Simulation summary

* Li3Ge2Cl7 (No. 1): PBEsol, of the electrons alone, at long wavelengths refractive index (RI) 2.018, optical anisotropy Δn 0.138
* La2NI2Br (Ibam): DFT-r2SCAN volume per atom 31 Å3/atom
* SrZnGe (P-6m2): DFT-r2SCAN volume per atom 25 Å3/atom
* rutile osmium dioxide, +1% biaxial strain in the (001) plane: PET-OMAD-S (machine-learned potential) lowest ω_opt(Γ) (< 0 if imaginary) 154.3 cm⁻¹
* CoPdAs (No. 129): DFT-PBEsol square-wire resistivity ρ (w = 8 nm, T = 300 K) 57.3 μΩ-cm
* α-GeSe (Pnma), sheet, 3 layers: DFT (LDA) (remark: doubtful) cleavage energy E_cl 0.4 J m-2
* TaCuNiAl (No. 99): DFT-r2SCAN density of states within about 0.2 eV of the Fermi energy 0.666 states/eV per atom, mean Fermi velocity ⟨v_F⟩ 4.704 10⁵ m/s, VRH shear modulus G 69.88 GPa, VRH Young's modulus 185.9 GPa, elastic stiffness coefficient c11 223.8 GPa, elastic stiffness coefficient c12 171.5 GPa
* RbInClF (Cc): DFT-r2SCAN volume per atom 30 Å3/atom